We ran RPBE on the Al2 Co1 Ru1(111) surface (P4/mmm) and found that its RPBE ΔE_ads(*Cl) is -1.079 eV.